DFT results

crystal; symmetry; method; plasma frequency [eV]; rms Fermi velocity [×10⁵ m/s]; lowest plasma frequency [eV]; highest plasma frequency [eV]; resistivity times mean free path along best axis [×10⁻¹⁶ Ω m²]
WMo2Te2Se2S2; P3m1, No. 156; r2SCAN+rVV10; 0.31; 1.72; 0.00; 0.38; 676